Compound & Symmetry & Functional & Result \\
\hline
Mo$_2$WCrO$_{12}$ & P4, no. 75 & MACE-MPA-0 (machine-learned potential) & cell volume (16 atoms) 224.9 Å³; volume per atom 14.06 Å³ \\
SbGaN$_2$ & P-4m2, no. 115 & DFT (LDA) & cell volume 56.63 Å³; number of formula units Z 1; volume per atom 14.16 Å³ \\
VTiZrO & Immm, no. 71 & PET-OMat-S (machine-learned potential) & cell volume 238.5 Å³; number of atoms in the cell 16 \\
Ta$_3$YO$_9$ & P2$_1$, no. 4 & DFT-r2SCAN & cell volume 321.9 Å³; number of atoms in the cell 26 \\
HgCd$_2$SeTe$_2$ & P3m1, no. 156 & Stillinger-Weber (force field) & cell volume 190.6 Å³; number of formula units Z 1; volume per atom 31.77 Å³ \\
GdThO2N & P-3m1 & r²SCAN+rVV10 & cell volume 151.0 Å³; number of atoms in the cell 10; volume per atom 15.10 Å³ \\
Al$_2$Ga$_5$ScO$_{12}$ & R3, no. 146 & MACE-MPA-0 (machine-learned potential) & cell volume (hexagonal axes, 60 atoms) 593.6 Å³ \\
Be$_2$NaGe$_2$ & P4/nmm, no. 129 & WC & cell volume (Z = 2) 154.3 Å³; volume per atom 15.43 Å³ \\
GaCoNb$_4$ & P4/mcc, no. 124 & DFT-r2SCAN & cell volume (Z = 2) 195.8 Å³ \\
SnGe4Si & Imm2 & DFT (LDA) & cell volume 277.7 Å³; number of formula units Z 2; volume per atom 23.14 Å³ \\
BaLaBiCl8 & C2 & DFT-PBEsol & cell volume 565.3 Å³; number of atoms in the cell 22 \\
LuLaCO & R3m, no. 160 & DFT-PBE & cell volume (hexagonal axes) 200.9 Å³; number of formula units Z 3 \\
AlNiP & P63/mmc & MS-B86bl & cell volume 81.74 Å³; number of formula units Z 2; volume per atom 13.62 Å³ \\
BeCo$_2$Ti & Fm-3m, no. 225 & DFT-r2SCAN & cell volume (Z = 4) 170.2 Å³ \\
Zr3Ti2Ge3 & P63/mcm & r²SCAN+rVV10 & cell volume (16 atoms) 287.8 Å³ \\
La2OS & R-3m & DFT-r2SCAN & cell volume (hexagonal axes, 12 atoms) 252.8 Å³ \\
CdCa$_3$ & Pm-3m, no. 221 & PBEsol+D3(BJ) & cell volume 121.7 Å³; number of atoms in the cell 4 \\
AuV$_4$ & Fmmm, no. 69 & DFT-PBEsol & cell volume 276.3 Å³; number of formula units Z 4; volume per atom 13.81 Å³ \\
AlGa$_2$In$_2$Sb$_5$ & R3m, no. 160 & r²SCAN+D3(BJ)+SOC & cell volume (hexagonal axes) 929.9 Å³; number of formula units Z 3; volume per atom 31.00 Å³ \\
SnIrTh & P-62m, no. 189 & DFT-r2SCAN & cell volume 204.6 Å³; number of atoms in the cell 9 \\
Mn$_3$Mg$_2$O$_8$ & C2/m, no. 12 & r²SCAN+U & cell volume (26 atoms) 263.1 Å³ \\
SnS$_2$ & I-42d, no. 122 & DFT-PBEsol & cell volume 330.0 Å³; number of formula units Z 4 \\
K$_4$Rb$_2$S$_3$ & Ama2, no. 40 & DFT-r2SCAN & cell volume (36 atoms) 1141 Å³ \\
SnTiHfO$_6$ & P312, no. 149 & DFT-HSE06 & cell volume 102.5 Å³; number of atoms in the cell 9 \\